Calculated properties

[DFT-r2SCAN] Ag2Mn2TaS6 (C2/m): mean Bader basin volume (Ag) = 18.1 Å³, mean Bader basin volume (Mn) = 10.3 Å³, mean Bader basin volume (Ta) = 12.0 Å³, mean Bader basin volume (S) = 23.6 Å³
[r²SCAN+U] BiFe6O2(PO4)6 (#6): mean Bader basin volume (Bi) = 18.0 Å³, mean Bader basin volume (Fe) = 8.0 Å³, mean Bader basin volume (P) = 2.8 Å³, mean Bader basin volume (O) = 15.1 Å³